Simulation summary

Q: What does r2SCAN+rVV10 give for Sr3TaAs3O (Pnma, no. 62)?
A: The quadrupole coupling size (O) is 0.161 MHz and the highest NQR line (O) is 0.046 MHz.

Task: estimate the r2SCAN result for NaErS2 (R-3m).
Answer: quadrupole coupling size (S) 0.083 MHz and highest NQR line (S) 0.041 MHz

Task: estimate the r2SCAN result for MgPd2CuH (P4/mmm, no. 123).
Answer: quadrupole coupling size (Pd) 65.7 MHz, highest NQR line (Pd) 19.7 MHz, field gradient Vzz (Cu) 0.47 ×10²¹ V/m², field gradient's asymmetry (Cu) 0.00, quadrupole coupling size (Cu) 2.49 MHz and highest NQR line (Cu) 1.25 MHz

Q: What does r2SCAN+U give for KMnGeF5 (C2/c, no. 15)?
A: The quadrupole coupling size (Mn) is 30.9 MHz, the highest NQR line (Mn) is 8.74 MHz, the field gradient Vzz (Ge) is -10.1 ×10²¹ V/m², the field gradient's asymmetry (Ge) is 0.38, the quadrupole coupling size (Ge) is 48.1 MHz and the highest NQR line (Ge) is 7.92 MHz.